Calculated properties

| formula | symmetry | method | result |
|---|---|---|---|
| monoclinic K4 Pb1 Se2 Sn1 Te2 | Pm, No. 6 | PET-OMat-S+D3(BJ) (machine-learned potential) | unit cell volume (10 atoms) 391.7 Å³ |
| BiBO3 | P6322 | r2SCAN+rVV10 | volume of the unit cell (Z = 2) 130.1 Å³ |
| monoclinic titanium pyroarsenate (TiAs2O7) | C2/c, No. 15 | DFT-HSE06 | volume of the unit cell (Z = 4) 506.8 Å³ |
| hexagonal Mg1 Y1 Zn1 | P-62m, No. 189 | DFT-r2SCAN | cell volume V 214.7 Å³; number of formula units Z 3 |
| tetragonal Eu2 O2 Te1 | I4/mmm, No. 139 | DFT-r2SCAN | volume of the conventional unit cell 211.7 Å³; number of atoms in the cell 10; volume per atom 21.17 Å³ |
| monoclinic Pt1 S1 Te3 Zr1 | Pm, No. 6 | rVV10 | unit cell volume (6 atoms) 160.0 Å³ |
| monoclinic C2 Mo1 N4 Ru1 Ta4 | Cm, No. 8 | DFT-r2SCAN | conventional cell volume 277.0 Å³; number of atoms in the cell 24 |
| Y2PdCdAl4 | Amm2 | PET-OMat-S (machine-learned potential) | unit cell volume 319.9 Å³; number of formula units Z 2 |
| orthorhombic Pt1 Sn4 | Ccce, No. 68 | DFT-PBE | cell volume 503.0 Å³; number of atoms in the cell 20 |
| tetragonal F6 Fr3 Y1 | I4/m, No. 87 | DFT-PBEsol | volume of the unit cell 485.2 Å³; number of atoms in the cell 20 |
| monoclinic Be4 Ga2 Ge3 N10 Si1 | C2, No. 5 | r2SCANh | cell volume V (40 atoms) 374.8 Å³ |
| cubic Fe7 Mn1 | Fm-3m, No. 225 | SevenNet-l3i5 (machine-learned potential) | volume of the conventional unit cell (Z = 4) 345.1 Å³ |
| orthorhombic O4 Ta1 Ti1 | Cmmm, No. 65 | PET-OMat-S (machine-learned potential) | conventional cell volume 137.5 Å³; number of formula units Z 2 |
| orthorhombic hafnium titanate (HfTiO4) | Cmmm, No. 65 | DFT-PBE | unit cell volume (12 atoms) 140.1 Å³ |
| CdAlAsSe | R3m | DFT-r2SCAN | unit cell volume (hexagonal axes) 304.8 Å³; number of atoms in the cell 12; volume per atom 25.40 Å³ |
| Sc2AlAs3 | Immm | DFT-PBE | unit cell volume 241.1 Å³; number of atoms in the cell 12 |